DFT-PBEsol predicts that Ge1 O8 W3 (space group Immm, No. 71) has a unit cell volume of 256.8 Å³ and a number of formula units Z of 2.

DFT-r2SCAN predicts that Al5 Mo3 Ti2 (space group C2/m, No. 12) has a unit cell volume (Z = 8) of 1227 Å³.

DFT-PBE gives Au2 Bi1 In1 Sb2 (space group R3m, No. 160) a unit cell volume (hexagonal axes) of 491.0 Å³, a number of formula units Z of 3 and a volume per atom of 27.28 Å³.

DFT (LDA) gives Ca2 Cu2 Ge1 Si1 (space group P-6m2, No. 187) a unit cell volume of 113.0 Å³ and a number of atoms in the cell of 6.

DFT-PBE predicts that Y2ScInN4 (space group Cm) has a unit cell volume of 217.1 Å³ and a number of formula units Z of 2.

PET-OMat-S (machine-learned potential) predicts that Bi1 Li1 Mg14 O16 (space group P4/mmm, No. 123) has a unit cell volume of 328.6 Å³ and a number of atoms in the cell of 32.

DFT-r2SCAN predicts that Co1 Ir1 Re4 (space group Amm2, No. 38) has a unit cell volume of 166.7 Å³ and a number of atoms in the cell of 12.

r2SCAN+SOC predicts that Nb1 Ru3 (space group P63/mmc, No. 194) has a unit cell volume of 116.2 Å³, a number of atoms in the cell of 8 and a volume per atom of 14.53 Å³.

PET-OMAD-S (machine-learned potential) predicts that Sn4 Te5 Zn1 (space group I4, No. 79) has a unit cell volume (20 atoms) of 587.5 Å³ and a volume per atom of 29.37 Å³.

DFT-r2SCAN predicts that BaSi (space group Cmcm) has a unit cell volume of 252.9 Å³ and a number of formula units Z of 4.

DFT-r2SCAN predicts that F7 In2 Na1 (space group Cmmm, No. 65) has a unit cell volume of 292.2 Å³ and a number of formula units Z of 2.

DFT-HSE06 gives Ni1 O6 S1 Sr1 (space group P312, No. 149) a unit cell volume (Z = 1) of 101.7 Å³.

LAK predicts that Br4 K2 Pt1 (space group P4/mmm, No. 123) has a unit cell volume (Z = 1) of 235.0 Å³.

DFT-r2SCAN gives Ca2Pd4In3 (space group Cmce) a unit cell volume (36 atoms) of 743.0 Å³.

PET-OMAD-S+D3(BJ) (machine-learned potential) gives Ba1 C1 Cl1 N1 S1 (space group P21/m, No. 11) a unit cell volume of 216.2 Å³, a number of formula units Z of 2 and a volume per atom of 21.62 Å³.

revTPSS gives omega-Nb a unit cell volume (3 atoms) of 54.95 Å³ and a volume per atom of 18.32 Å³.

DFT-PBE gives Al1 Cu6 Sn1 (space group Pmm2, No. 25) a unit cell volume (8 atoms) of 108.5 Å³.

BEEF-vdW gives Ta1 Te4 (space group P4/mcc, No. 124) a unit cell volume of 308.3 Å³ and a number of atoms in the cell of 10.

DFT-r2SCAN predicts that Hf4Co2Ga5 (space group P2/m) has a unit cell volume of 184.7 Å³ and a number of formula units Z of 1.

PET-OMat-S (machine-learned potential) gives La1 Mg3 (space group P63/mmc, No. 194) a unit cell volume of 219.2 Å³ and a number of formula units Z of 2.

DFT-r2SCAN gives As2 Mn1 (space group C2/m, No. 12) a unit cell volume (12 atoms) of 203.6 Å³ and a volume per atom of 16.97 Å³.

MACE-MPA-0 (machine-learned potential) gives In5 La1 Li1 (space group P4/mmm, No. 123) a unit cell volume (7 atoms) of 179.7 Å³.

DFT-r2SCAN predicts that Pb3SnS4 (space group C2/c) has a unit cell volume of 836.9 Å³ and a number of formula units Z of 4.

r2SCAN+rVV10 gives Pd2SbTe3 (space group Cm) a unit cell volume of 292.4 Å³ and a number of atoms in the cell of 12.